[HSE] In3TiSn2O6 (C2/m): volume of the unit cell (Z = 2) = 364.3 Å³
[r²SCAN] CaMnOSe (Pca2_1): conventional cell volume = 314.6 Å³, number of atoms in the cell = 16
[GGA-PBEsol] PtAgRu6 (P2/m): cell volume V = 111.6 Å³, number of atoms in the cell = 8
[r²SCAN] MgNi7P2 (I4/mmm): cell volume (20 atoms) = 233.6 Å³
[GGA-PBEsol] PbB2SnO6 (R-3): conventional cell volume (hexagonal axes) = 362.7 Å³, number of formula units Z = 3
[Stillinger-Weber (force field)] ZnCdHg2SeTe3 (Pmm2): cell volume V = 246.3 Å³, number of formula units Z = 1
[r²SCAN] NaAsNI (R3m): cell volume (hexagonal axes, 12 atoms) = 232.2 Å³, volume per atom = 19.35 Å³
[AM05] ZrNiSi2 (Pmn2_1): cell volume = 111.8 Å³, number of formula units Z = 2